First-principles data

compound & space group & theory & remark & result \\
\hline
NpSb₂Se₆Tl₃ & C2/m, no. 12 & hybrid DFT (HSE06) & - & calculated direct band gap 1.32 eV \\
Na₂O₇SrTa₂ & I4/mmm, no. 139 & hybrid DFT (HSE06) & - & calculated direct band gap 4.08 eV; calculated SOC-corrected band gap 3.61 eV; calculated smallest direct gap including spin–orbit coupling (SOC) 4.01 eV \\
KZnAsSe3 & P21/m & r2SCAN+rVV10 & - & calculated direct band gap 1.68 eV \\
Mo₂Nd₂O₇ & I4₁/a, no. 88 & hybrid DFT (HSE06) & 4f levels left out & calculated direct band gap 1.36 eV \\
C₂H₁₄N₂Nd₂O₁₆S₄ & P2₁/c, no. 14 & r2SCAN+rVV10 & 4f levels left out & calculated direct band gap 5.33 eV \\
PtSeS & R-3m & hybrid DFT (HSE06) & - & calculated direct band gap 1.41 eV; calculated SOC-corrected band gap 0.78 eV; calculated smallest direct gap including spin–orbit coupling (SOC) 1.44 eV \\
Cs3Mn2Br7 & I4/mmm & hybrid DFT (HSE06) & - & calculated direct band gap 4.62 eV \\
BaCaAsF & P4/nmm & hybrid DFT (HSE06) & - & calculated direct band gap 2.42 eV; calculated SOC-corrected band gap 2.10 eV \\